monoclinic SbF₅(100) surface (space group C2/c, no. 15), F termination above F and SbF, from the bulk band edges; HSE06; CBM depth below vacuum 5.93 eV
monoclinic Tl₂Cu₂Hf₃Se₈(201̄) surface (space group C2/m, no. 12), Tl termination above Se, from the bulk band edges; r2SCAN+rVV10; CBM depth below vacuum 3.56 eV
monoclinic AgAlTeS(110) surface (space group Cc, no. 9), S termination above Al, from the bulk band edges; r2SCAN+rVV10; CBM depth below vacuum 3.88 eV
monoclinic LiAuS₂(100) surface (space group C2/m, no. 12), 6.7 Å film; SCAN; CBM depth below vacuum 5.17 eV
double perovskite Ca₃WO₆(101̄) surface, O termination above O, O and Ca, from the bulk band edges; HSE06; CBM depth below vacuum 2.57 eV
rhombohedral BaSnF₆(145̄0) surface (space group R3̄, no. 148), F (out of BaSnF₂) termination above a half-occupied layer of F, a half-occupied layer of F, BaSnF (out of BaSnF₂) and 2 F, from the bulk band edges; r²SCAN; CBM depth below vacuum 3.63 eV
trigonal In₃GaPAs₃(112̄0) surface (space group P3m1, no. 156), 4.2 Å film; HISS; CBM depth below vacuum 3.42 eV
B3N2P (space group I-4m2), (100) surface, 5.5 Å film; HISS; CBM depth below vacuum 3.80 eV